Computed values

| compound | case | theory | remark | result |
|---|---|---|---|---|
| amorphous ZnSnO3 | Cl on O's site | HSE06 | this method failed its lab check; a learned potential made the glass; only 3 of 6 sites gave a value; often metastable; the carrier often lies away from the defect | standard deviation of the thermodynamic transition level ε(+1/0) with respect to the VBM, over sites 0.02 eV |
| glassy Nb0.2857O0.7143 | native O interstitial (O_i) | HSE06 | this method failed its lab check; a learned potential made the glass | standard deviation of the thermodynamic transition level ε(+1/0) with respect to the VBM, over sites 0.23 eV; standard deviation of the thermodynamic transition level ε(0/-1) with respect to the VBM, over sites 0.34 eV; standard deviation of the thermodynamic transition level ε(-1/-2) with respect to the VBM, over sites 0.13 eV; standard deviation of the thermodynamic transition level ε(0/-2) with respect to the VBM, over sites 0.21 eV |
| amorphous Ta2O5 | interstitial Na | HSE06 | this method failed its lab check; a learned potential made the glass; the carrier often lies away from the defect | standard deviation of the thermodynamic transition level ε(+1/0) with respect to the VBM, over sites 0.16 eV |
| glassy Ti0.3333O0.6667 | interstitial H (H_i) | HSE06 | this method failed its lab check; a learned potential made the glass; the carrier often lies away from the defect | standard deviation of the thermodynamic transition level ε(+1/0) with respect to the VBM, over sites 0.15 eV |
| glassy La0.4O0.6 | interstitial Al (Al_i) | HSE06 | this method failed its lab check; a learned potential made the glass | standard deviation of the thermodynamic transition level ε(+3/+1) with respect to the VBM, over sites 0.24 eV |
| glassy Hf0.1818Si0.1818N0.1818O0.4545 | Y substituting for Hf (Y_Hf) | HSE06 | this method failed its lab check in oxides; a learned potential made the glass | standard deviation of the thermodynamic transition level ε(0/-1) with respect to the VBM, over sites 0.23 eV |
| glassy La0.1818Si0.1818O0.6364 | interstitial H (H_i) | HSE06 | this method failed its lab check; a learned potential made the glass | standard deviation of the thermodynamic transition level ε(+1/0) with respect to the VBM, over sites 0.43 eV; standard deviation of the thermodynamic transition level ε(0/-1) with respect to the VBM, over sites 0.42 eV; standard deviation of the thermodynamic transition level ε(+1/-1) with respect to the VBM, over sites 0.25 eV |
| glassy Al0.4O0.6 | interstitial Na (Na_i) | HSE06 | this method failed its lab check; a learned potential made the glass; the carrier often lies away from the defect | standard deviation of the thermodynamic transition level ε(+1/0) with respect to the VBM, over sites 0.24 eV |